* hafnium zirconium nitride Hf2Zr3N6 (space group C2/m, #12): DFT (r2SCAN) net magnetic moment 0.00 μB per formula unit